Calculated properties

formula  symmetry  case  functional  remark  result
Co4 Fe5 Pt1  #123  -  EAM (force field)  doubtful: it relaxed to a cell whose proportions differ from the given one's by over 8%  K0 204 GPa
Cu1 La1 S3 Sn1  #11  -  r2SCAN meta-GGA  doubtful: it relaxed to a cell whose proportions differ from the given one's by over 8%  total (electronic + ionic) dielectric constant 17.5
rhombohedral alite (Ca3SiO5)  -  -  r2SCAN meta-GGA  -  11 component of the elastic stiffness tensor in Voigt notation 199 GPa; 12 component of the elastic stiffness tensor in Voigt notation 86.9 GPa; 13 component of the elastic stiffness tensor in Voigt notation 60.2 GPa; 33 component of the elastic stiffness tensor in Voigt notation 172 GPa; 44 component of the elastic stiffness tensor in Voigt notation 48.3 GPa; 14 component of the elastic stiffness tensor in Voigt notation -3.4 GPa
Fe4 V1 Y1  #216  -  r2SCAN meta-GGA  -  11 component of the elastic stiffness tensor in Voigt notation 180 GPa; 12 component of the elastic stiffness tensor in Voigt notation 86.0 GPa; 44 component of the elastic stiffness tensor in Voigt notation 67.6 GPa
Mg2PN3(100) with a Pb2O3(10-2) overlayer  -  -  r²SCAN+rVV10 with HSE06 band edges  -  barrier height for holes going from Pb2O3 to Mg2PN3 -0.87 eV; barrier height for electrons going from Mg2PN3 to Pb2O3 -4.03 eV
Hg1 Pd1 Zr4  #123  -  DFT (PBEsol)  -  enthalpy of formation -0.37 eV/atom
Cu4 Mg1 Sc3  #166  -  r2SCAN meta-GGA  -  average atomic basin volume of scandium from Bader analysis 11.4 Å^3; average atomic basin volume of magnesium from Bader analysis 6.1 Å^3; average atomic basin volume of copper from Bader analysis 22.9 Å^3
Al3 Cr1 Ge2 La3  #189  -  r2SCAN meta-GGA  -  NN Cr–Al separation 2.80 Å; NN Al–Ge separation 2.88 Å; NN La–Cr separation 2.97 Å
TiMo7  P4/mmm  (111) surface  r2SCAN meta-GGA  -  surface formation energy 3.26 J/m²
Mn1 Ni5  #65  +1.12% shear, axes [100] and [010]  MACE-MPA-0 (machine-learned potential)  -  lowest zone-center optical phonon frequency (negative if imaginary) 159.3 cm-1
monoclinic wolframite-type CuWO4(011) surface  -  O termination above Cu  r2SCAN meta-GGA  -  change in distance of the outermost O atoms from the slab midplane on relaxation -0.16 Å
Au4 Ba3 Sr4  #71  -  r2SCAN meta-GGA  -  convex hull distance ΔE_hull 55 meV atom⁻¹; E_coh 3.02 eV/atom; theoretical density 6.39 g/cm^3; formation energy E_f calculated with spin–orbit coupling (SOC) -0.574 eV/atom